Computed values

NaAgAs [#44] by r2SCAN meta-GGA → product λ⟨ω²⟩ of EPC constant and mean square phonon frequency in r2SCAN, with any SOC correction 67 meV², logarithmically averaged phonon energy ħω_log 11.6 meV
Ca₃AgAl₃Ge₂ [#189] by r2SCAN meta-GGA → product λ⟨ω²⟩ of EPC constant and mean square phonon frequency in r2SCAN, with any SOC correction 98 meV², logarithmically averaged phonon energy ħω_log 20.0 meV
Sc3Se2S2 [C2/m] by r2SCAN meta-GGA → product λ⟨ω²⟩ of EPC constant and mean square phonon frequency in r2SCAN, with any SOC correction 178 meV², logarithmically averaged phonon energy ħω_log 21.6 meV